Calculated properties

intermetallic VW₂ (space group I4/mmm), [001], [110] shear strain component = +3% by MACE-MPA-0 (machine-learned potential) → lowest optical phonon at the zone centre (negative if imaginary) 154.8 cm⁻¹
NpNa₃Ge₂Te₆ (space group C2/m) by r²SCAN+rVV10 → site moments (Np) 3.24 μB
LiSr₂RuN₄ (lithium strontium ruthenium nitride) (space group P2₁/m) by DFT-r2SCAN → volume 14.6 Å³ per atom
BaScAuTe3 (space group Cmcm) by DFT-r2SCAN → hole mass (harmonic mean over directions) 0.298 m_e
double perovskite IrNd₂NaO₆(001) slab, terminated by 1.5 O (out of 2 O) over NaIr, from the bulk band edges by DFT-r2SCAN (remark: 4f levels left out) → surface electron affinity 4.49 eV
Sn3As4 (space group P-43m) by r²SCAN and r²SCAN+rVV10 (remark: signs depend on the cell's orientation) → ions' part of the Pockels coefficient (r41) 0.51 pm/V
ZnMn₂SnO₆ (zinc manganese tin oxide) (space group R3) by r²SCAN+U → nearest neighbours (Mn–O) 1.94 Å, nearest neighbours (Sn–O) 2.03 Å, nearest neighbours (Zn–O) 2.03 Å
DyAsO4 (space group I41/amd), Ge on As's site by r²SCAN+rVV10, against HSE06's band edges (remark: 4f levels left out) → defect's deepest level, from the nearer band edge 1.71 eV, dopant acceptor level above the valence-band top 1.71 eV